DFT results

Within DFT (PBEsol), geikielite (MgTiO3) in R-3 (-1.2% uniaxial strain along [1-100]) is found to have a theoretical energy gap of 3.59 eV. Experiment gives unstrained MgTiO3 (geikielite, R-3) a band gap of 3.7 eV. Cs2Ag2TiTe4 in C222 was studied in DFT-LDA, where its theoretical energy gap equals 1.00 eV. RbGaAs in C2/m was studied in hybrid DFT (HSE06), where its theoretical energy gap equals 0.83 eV. Mg14VSn in Amm2 was studied in DFT (r2SCAN), where its theoretical energy gap equals 0.00 eV. AuNi2In2 in I4mm was studied in DFT (r2SCAN), where its theoretical energy gap equals 0.00 eV. Within hybrid DFT (HSE06), C6H6ClN5 in P21 is found to have a theoretical energy gap of 3.93 eV. Within hybrid DFT (HSE06), KCo(SO4)2 in P-1 is found to have a theoretical energy gap of 2.70 eV. InNiSn in F-43m was studied in LDA (VWN), where its theoretical energy gap equals 0.00 eV. ordered BiTe1.5S0.5 in P1 was studied in hybrid DFT (HSE06), where its theoretical energy gap equals 0.43 eV. Within hybrid DFT (HSE06), ordered CuInTe0.5S1.5 in C2 is found to have a theoretical energy gap of 1.04 eV. Within PBEsol+SOC, NaGdSe2 in R-3m is found to have a theoretical energy gap of 1.01 eV. Ti2ZnAl3 in P6_3/mmc was studied in r2SCAN+rVV10, where its theoretical energy gap equals 0.00 eV. Within DFT (PBEsol), ordered Al0.75Ga0.25O in P1 (+2.4% strain along [001], no Poisson relaxation) is found to have a theoretical energy gap of 2.17 eV. ZnSc2GeO6 in R3 was studied in hybrid DFT (HSE06), where its theoretical energy gap equals 5.28 eV. Within DD-RSH-CAM, CsRbTeF6 in P3 is found to have a theoretical energy gap of 9.06 eV. Within hybrid DFT (HSE06), Rb4AgI2Br in P2/m is found to have a theoretical energy gap of 2.54 eV.